DFT results

At the r2SCAN meta-GGA level, Mg₈RhSn₂ (Immm, #71) shows a DOS at EF with SOC of 0.32 per eV per atom.

At the r2SCAN meta-GGA level, Ca₃La₃Ni₄ (Amm2, #38) shows a ρλ figure of merit along the worst transport axis of 34.7 ×10⁻¹⁶ Ω m².

At the GGA-PBEsol level, BaTiTa2O8 (P-3m1) shows a bulk modulus B0 of 71 GPa.

At the r2SCAN+rVV10 level, Nb(111) grown on KO(111) (remark: this method failed a lab check: work of separation) shows a W_sep of 2.16 J/m2.

According to r2SCAN meta-GGA, BaPdO₂ (Cmcm, #63) has an E_form of -1.80 eV atom⁻¹.

At the r2SCAN+rVV10 level, YZrBi (I4/mmm, #139) shows a cell volume per atom of 26.3 Å³ per atom.

According to r2SCAN meta-GGA, Rh₆Sn₅B₂ (P6̄2m, #189) has a rigidity modulus of 74.8 GPa, a Young's modulus (Y) of 195 GPa, a Poisson's ratio ν of 0.30, a ρ_calc of 9.71 g/cc, an inverse volume compressibility of 164 GPa and a universal anisotropy index A^U of 0.34.

At the r2SCAN meta-GGA level, TiSnBi (Fddd) shows an ε″ (interband, 3 eV) of 23 and an ε″ (interband, 5 eV) of 10.